Calculated properties

GGA-PBEsol run on L12 TiPd3 (Pm-3m) finished: unit cell volume = 57.78 Å³, number of atoms in the cell = 4, volume per atom = 14.45 Å³
r²SCAN+rVV10 run on Ba3Hf2O7 (I4/mmm, #139) finished: unit cell volume = 376.1 Å³, number of atoms in the cell = 24, volume per atom = 15.67 Å³
r²SCAN+U run on V2P3O10 (P21/m) finished: unit cell volume = 349.5 Å³, number of atoms in the cell = 30, volume per atom = 11.65 Å³
r²SCAN run on fergusonite lutetium orthoniobate finished: unit cell volume = 285.9 Å³, number of atoms in the cell = 24
r²SCAN run on FeRh3Sb8 (P2/m) finished: unit cell volume = 266.3 Å³, number of formula units Z = 1
GGA-PBEsol run on ordered Mg0.5Cd0.25Zn0.25Se (C2/m, #12) finished: unit cell volume = 325.7 Å³, number of atoms in the cell = 16
r²SCAN run on TaW3 (C2/m, #12) finished: unit cell volume (Z = 4) = 261.3 Å³
GGA-PBE run on GdScRh2 (P4/mmm) finished: unit cell volume = 83.72 Å³, number of formula units Z = 1
r²SCAN+SOC run on HfZrZn2Cu2Al2 (P-4m2, #115) finished: unit cell volume = 123.3 Å³, number of formula units Z = 1
BEEF-vdW run on Ga2GeN (P63/mmc, #194) finished: unit cell volume (8 atoms) = 120.0 Å³
BEEF-vdW run on Ba2AlO4 (I4/mmm, #139) finished: unit cell volume = 212.2 Å³, number of formula units Z = 2
GGA-PBEsol run on ordered Sn0.125Ge0.125Si0.75 (Pm, #6) finished: unit cell volume (8 atoms) = 175.4 Å³
r²SCAN run on 2H-aluminum monophosphide finished: unit cell volume (4 atoms) = 82.38 Å³, volume per atom = 20.59 Å³
GGA-PBEsol run on CuScSn (P63mc) finished: unit cell volume (6 atoms) = 111.2 Å³, volume per atom = 18.53 Å³
r²SCAN+rVV10 run on In5As3Te2 (P3m1) finished: unit cell volume = 307.6 Å³, number of atoms in the cell = 10, volume per atom = 30.76 Å³
SCAN run on β-NaFeO2-type lithium gallium disulfide finished: unit cell volume (Z = 4) = 319.0 Å³
PET-OMat-S (machine-learned potential) run on Al7P2BiSb4 (R3m, #160) finished: unit cell volume (hexagonal axes, Z = 3) = 1167 Å³, volume per atom = 27.78 Å³
PET-OMAD-S (machine-learned potential) run on TaSi5C6 (R3, #146) finished: unit cell volume (hexagonal axes, Z = 3) = 395.8 Å³
GGA-PBEsol run on Sr2Ni2SnSi3 (Cm, #8) finished: unit cell volume = 615.0 Å³, number of formula units Z = 4, volume per atom = 19.22 Å³
r²SCAN run on RbTe (Pbam, #55) finished: unit cell volume (8 atoms) = 322.2 Å³
MACE-MPA-0 (machine-learned potential) run on GaAlTe2 (I4/mcm) finished: unit cell volume = 464.0 Å³, number of formula units Z = 4
PET-OMAD-S (machine-learned potential) run on ScAlIn2N4 (P2/m, #10) finished: unit cell volume = 89.40 Å³, number of formula units Z = 1, volume per atom = 11.18 Å³
r²SCAN run on Ca4SiP4 (P-43n, #218) finished: unit cell volume (72 atoms) = 1668 Å³, volume per atom = 23.16 Å³
r²SCANh run on Ti15SnO32 (P-4m2, #115) finished: unit cell volume (48 atoms) = 549.6 Å³
MACE-MPA-0 (machine-learned potential) run on V9Te5Se3 (P1, #1) finished: unit cell volume = 337.2 Å³, number of atoms in the cell = 17
SevenNet-0 (machine-learned potential) run on Sc3TaO (Pm-3m, #221) finished: unit cell volume (Z = 1) = 89.60 Å³
LDA run on γ-nickel finished: unit cell volume = 40.09 Å³, number of atoms in the cell = 4
GGA-PBE run on NbWCN (Pmm2, #25) finished: unit cell volume = 43.20 Å³, number of formula units Z = 1
PET-OMAD-S (machine-learned potential) run on β-niobium hemicarbide (P-31m, #162) finished: unit cell volume (9 atoms) = 124.0 Å³
MACE-MPA-0 (machine-learned potential) run on SrHg2InBi (C2/m) finished: unit cell volume (20 atoms) = 609.8 Å³, volume per atom = 30.49 Å³
LDA run on Hf4InAl (P-6m2, #187) finished: unit cell volume = 117.5 Å³, number of formula units Z = 1
r²SCAN run on CaZn3O4 (P-43m) finished: unit cell volume (8 atoms) = 103.9 Å³